Q: What does DFT-r2SCAN give for Ir3Si (I4/mcm, No. 140)?
A: The rms displacement along one axis at 298 K (Ir) is 0.055 Å and the rms displacement along one axis at 298 K (Si) is 0.076 Å.

Q: What does r2SCAN+rVV10 give for Sr5MnS6 (C2/m, No. 12)?
A: The rms displacement along one axis at 298 K (Sr) is 0.092 Å, the rms displacement along one axis at 298 K (Mn) is 0.172 Å and the rms displacement along one axis at 298 K (S) is 0.101 Å.

Q: What does DFT-r2SCAN give for half-Heusler FeZrTe?
A: The rms displacement along one axis at 298 K (Fe) is 0.063 Å, the rms displacement along one axis at 298 K (Zr) is 0.063 Å and the rms displacement along one axis at 298 K (Te) is 0.062 Å.

Task: estimate the DFT-r2SCAN result for TaO (tantalum monoxide) (Pm-3m, No. 221).
Answer: rms displacement along one axis at 298 K (Ta) 0.051 Å and rms displacement along one axis at 298 K (O) 0.064 Å